ordered chalcopyrite ZnSnP2 by LDA => cell volume 348.6 Å³, number of atoms in the cell 16
Zr4CN3 (space group Pm-3m) by MACE-MPA-0 (machine-learned potential) => unit cell volume 99.02 Å³, number of atoms in the cell 8
Cd2Sn2ZnSe5 (space group R3m) by r2SCAN => conventional cell volume (hexagonal axes, 30 atoms) 906.7 Å³
Ge2Bi2SeTe4 (space group Cm) by PET-OMat-S (machine-learned potential) => unit cell volume (18 atoms) 602.1 Å³
HfCl (space group R-3m) by r2SCAN+D4 => unit-cell volume (hexagonal axes) 265.1 Å³, number of atoms in the cell 12
GaSnTaS5 (space group P-1) by r2SCAN+rVV10 => volume of the unit cell 359.4 Å³, number of atoms in the cell 16
MnCo4 (space group I4/m) by MEAM (force field) => unit-cell volume (10 atoms) 111.5 Å³
scheelite ZrGeO4 by rigid-ion Morse (force field) => volume of the conventional unit cell (Z = 4) 252.8 Å³
GaAlN2 (space group P3m1) by r2SCAN => conventional cell volume 87.13 Å³, number of atoms in the cell 8
BaSrCaB2O6 (space group Cm) by PBEsol => volume of the unit cell (Z = 2) 285.4 Å³
GdScSi4 (space group I-4m2) by PBEsol => cell volume V (12 atoms) 214.6 Å³
HgTe (space group P4_2/mnm) by Stillinger-Weber (force field) => conventional cell volume 290.7 Å³, number of formula units Z 4, volume per atom 36.34 Å³
Y17Bi6ScO36 (space group P1) by r2SCANh => volume of the conventional unit cell (Z = 1) 918.6 Å³
Ir4P4TeS3 (space group R3) by LDA => volume of the unit cell (hexagonal axes, 36 atoms) 565.5 Å³
LaMg2Si2 (space group P-3m1) by PBEsol => volume of the conventional unit cell (Z = 1) 120.1 Å³
SrRu2GeSi (space group Fdd2) by PBE => unit cell volume (40 atoms) 808.8 Å³
Nd2O2Se (space group P-3m1) by r2SCAN+D3(BJ) => unit-cell volume 95.15 Å³, number of formula units Z 1
MnSi2Bi (space group C2/m) by r2SCAN+rVV10 => unit cell volume 2789 Å³, number of atoms in the cell 160
Mo2Ga2C (space group P6_3/mmc) by BEEF-vdW => cell volume V (10 atoms) 148.1 Å³
HfWSiC (space group Pmmm) by r2SCAN => unit cell volume (4 atoms) 57.48 Å³, volume per atom 14.37 Å³
Zn(OH)Cl (space group Pmn21) by r2SCAN => volume of the conventional unit cell 104.2 Å³, number of formula units Z 2
SrCuSn (space group P6_3/mmc) by LDA => cell volume V 150.4 Å³, number of formula units Z 2
LiAgCu4Ga2S8 (space group Amm2) by r2SCAN => cell volume 604.2 Å³, number of atoms in the cell 32, volume per atom 18.88 Å³
IrCu4Al5 (space group C2/m) by LDA => unit-cell volume (Z = 2) 272.5 Å³
HfZrC2 (space group Imma) by PET-MAD-S 1.6 (machine-learned potential) => conventional cell volume 410.7 Å³, number of formula units Z 8
Y3BO6 (space group Cmc2_1) by r2SCAN => cell volume V (40 atoms) 486.8 Å³, volume per atom 12.17 Å³
PbBi2TiO6 (space group R3) by LDA+U => unit cell volume (hexagonal axes) 437.1 Å³, number of atoms in the cell 30
ScGe2TaO6 (space group P4/mmm) by SevenNet-l3i5 (machine-learned potential) => conventional cell volume 130.0 Å³, number of formula units Z 1, volume per atom 13.00 Å³
Ge2SiN4 (space group P2_1/m) by PET-MAD-S 1.6 (machine-learned potential) => unit cell volume (Z = 2) 162.8 Å³, volume per atom 11.63 Å³
LaPdSb (space group P63mc) by r2SCAN+rVV10 => volume of the conventional unit cell 150.7 Å³, number of atoms in the cell 6, volume per atom 25.12 Å³
Fe3Al2 (space group Pmmm) by r2SCAN => volume of the unit cell (Z = 2) 124.1 Å³
Ba2SrO3 (space group Immm) by r2SCAN+rVV10 => unit cell volume (12 atoms) 235.6 Å³